* triclinic Mg2Cd2Zn2Se3S3 in P1: SevenNet-l3i5 (machine-learned potential) S-wave velocity of the polycrystalline material 2.016 km/s, θ_D from elastic constants 231.3 K
* monoclinic ZrPbTeSe6 in Cm: r2SCAN meta-GGA formation energy per atom -0.54 eV atom⁻¹